Computed values

Sn2S2SeTe in P3m1 was studied in optB88-vdW, where its unit cell volume (6 atoms) equals 161.9 Å³. SbPSe₃ in Cc, monoclinic was studied in r²SCAN+rVV10, where its volume of the conventional unit cell equals 539.2 Å³ and its number of atoms in the cell equals 20. Tl₂Sn₃Se₆ in C2/m, monoclinic was studied in r²SCAN+rVV10, where its conventional cell volume (22 atoms) equals 624.8 Å³. RbH₈ScN₄ in P4/n, tetragonal was studied in DFT (PBEsol), where its cell volume V equals 293.4 Å³ and its number of atoms in the cell equals 28. LaNi2Si2 in I4/mmm was studied in DFT (PBEsol), where its unit-cell volume equals 158.8 Å³ and its number of formula units Z equals 2. Within DFT (LDA), TiPt₄Cu in F-43m, cubic is found to have a unit cell volume of 374.2 Å³ and a number of atoms in the cell of 24. Within PBEsol, at 300 K with vibrations, on the crystal relaxed again in that, cubic Lu₂O₃ is found to have a unit-cell volume of 1107 Å³ and a number of atoms in the cell of 80. Within r²SCAN+rVV10, ZrCoSi in Pnma, orthorhombic is found to have a conventional cell volume (12 atoms) of 175.9 Å³ and a volume per atom of 14.66 Å³. Within DFT (PBE), PbGa in I-4m2, tetragonal is found to have a unit cell volume of 105.7 Å³, a number of formula units Z of 2 and a volume per atom of 26.43 Å³. Within DFT (PBEsol), VNb₆In in Pm-3, cubic is found to have a unit cell volume of 139.6 Å³ and a number of atoms in the cell of 8. Pb₃Sn₂Se₅ in R-3m, rhombohedral was studied in DFT (PBEsol), where its unit-cell volume (hexagonal axes) equals 826.4 Å³ and its number of formula units Z equals 3. Within r²SCAN+rVV10, CsTlPuTe₃ in P2₁/m, monoclinic is found to have a volume of the unit cell (Z = 2) of 475.2 Å³ and a volume per atom of 39.60 Å³. Within hybrid DFT (HSE06), Ba₂ZrPdO₆ in Fm-3m, cubic is found to have a volume of the unit cell of 542.2 Å³ and a number of formula units Z of 4. BaSb₂O₆ in P4/mmm, tetragonal was studied in MS1, where its conventional cell volume (9 atoms) equals 128.4 Å³. Within DFT (r2SCAN), HfNi12Ga3 in P4/mmm (remark: doubtful) is found to have a unit cell volume of 183.3 Å³ and a number of formula units Z of 1. Within PET-MAD-S 1.6 (machine-learned potential), CsCaClBr₂ in Cmcm, orthorhombic is found to have a volume of the conventional unit cell (20 atoms) of 695.8 Å³ and a volume per atom of 34.79 Å³. Ge₃₁Si in R-3m, rhombohedral was studied in DFT (r2SCAN), where its unit cell volume (hexagonal axes, Z = 6) equals 4366 Å³. Within r²SCAN+D3(BJ), HfVSe₂Te₂ in P2/m, monoclinic is found to have a conventional cell volume (6 atoms) of 152.9 Å³. Within DFT (r2SCAN), LaLu₂Ga₂ in Fmmm, orthorhombic is found to have a unit cell volume (Z = 4) of 521.0 Å³. Within r²SCAN+rVV10, Cs₄BrF₂ in R-3m, rhombohedral is found to have a cell volume V (hexagonal axes, 21 atoms) of 839.6 Å³ and a volume per atom of 39.98 Å³. KMnO₂ in C2/m, monoclinic was studied in DFT (r2SCAN), where its unit cell volume (Z = 4) equals 216.6 Å³. Within MACE-MPA-0 (machine-learned potential), Ta2Fe3Mn in R-3m is found to have a cell volume V (hexagonal axes, 18 atoms) of 234.8 Å³ and a volume per atom of 13.05 Å³. CsICl2 in R-3m was studied in HSEsol, where its cell volume V (hexagonal axes, Z = 3) equals 413.6 Å³. Within DFT (r2SCAN), CsAcTa₂O₇ in P4/mmm, tetragonal is found to have a cell volume (Z = 1) of 176.6 Å³.